DFT results

| crystal | symmetry | system | method | CO adsorption energy (r2SCAN) [eV] |
|---|---|---|---|---|
| Ba8ZrNb19O36 | P4/mmm | (001) surface | r2SCAN | -0.998 |